crystal	symmetry	case	functional	result
MgZn2As2O8	P21/c	Al incorporated on the Zn sublattice	r²SCAN with HSE06 band edges	N_unpaired (q = +1) 0.00; N_unpaired (q = 0) 1; N_unpaired (q = -1) 0.00
RhGeTe3	R-3	interstitial H	r²SCAN+rVV10 with HSE06 band edges	N_unpaired (q = +1) 0.00; N_unpaired (q = 0) 1; N_unpaired (q = -1) 0.00
HfOS	P213	interstitial O	r²SCAN with HSE06 band edges	N_unpaired (q = +2) 0.00; N_unpaired (q = +1) 1; N_unpaired (q = 0) 0.00; N_unpaired (q = -2) 0.00
MgHf2O5	Cmcm	Nb on Hf's site	r²SCAN with HSE06 band edges	N_unpaired (q = +1) 0.00; N_unpaired (q = 0) 1; N_unpaired (q = -1) 2